Calculated properties

- Ta-Pt compound Ta8Pt (space group I4/mmm): SevenNet-0 (machine-learned potential) unit cell volume (Z = 2) 321.7 Å³
- HfTa2VC3 (hafnium tantalum vanadium carbide) (space group R3m): r²SCAN unit cell volume (hexagonal axes, 21 atoms) 255.7 Å³, volume per atom 12.17 Å³
- LiHg2TlTe4 (lithium mercury thallium telluride) (space group Fmm2): PET-OMAD-S (machine-learned potential) unit cell volume (Z = 4) 1087 Å³, volume per atom 33.96 Å³
- Ag-Sn compound AgSn (space group Pm-3m): PET-OMAD-S (machine-learned potential) unit cell volume 41.85 Å³, number of formula units Z 1, volume per atom 20.92 Å³
- Ba2SnZrO6 (barium tin zirconium oxide) (space group P4/mmm): r²SCAN unit cell volume 144.9 Å³, number of atoms in the cell 10
- TaSnS4 (tantalum tin sulfide) (space group P2/m): LDA unit cell volume (Z = 1) 122.9 Å³
- AgAuCuNbTe4 (space group P222): PBEsol unit cell volume (8 atoms) 227.7 Å³
- YLuSi2O7 (space group C2): PBEsol unit cell volume 279.7 Å³, number of atoms in the cell 22
- Ca2YbTaO6 (calcium ytterbium tantalum oxide) (space group Pc): r²SCAN unit cell volume (20 atoms) 259.0 Å³
- In32P31N (space group P-43m): r2SCAN+rVV10 unit cell volume (Z = 1) 1607 Å³
- MgCdZnTe3 (magnesium cadmium zinc telluride) (space group P63mc): r²SCAN unit cell volume 390.4 Å³, number of atoms in the cell 12
- α-GeTe (space group R3m): r²SCAN unit cell volume (hexagonal axes) 166.3 Å³, number of atoms in the cell 6